Computed values

- tetragonal Au3BaSi (I4mm, #107): r2SCAN meta-GGA average volume per atom 22.6 Å³ per atom
- tetragonal WTi2 (I4/mmm, #139): GGA-PBEsol (remark: without LO-TO splitting) ω_max(Γ) 276 cm-1
- triclinic C18H24N6O6S2 (P-1, #2): r2SCAN+rVV10 elastic constant C44 1.5 GPa, elastic constant C55 4.2 GPa, elastic constant C66 6.6 GPa, elastic constant C14 -1.1 GPa, elastic constant C15 -0.2 GPa, elastic constant C16 2.3 GPa
- cubic GaRhRuHf (F-43m, #216): r2SCAN meta-GGA elastic constant C11 357 GPa, elastic constant C12 146 GPa, elastic constant C44 109 GPa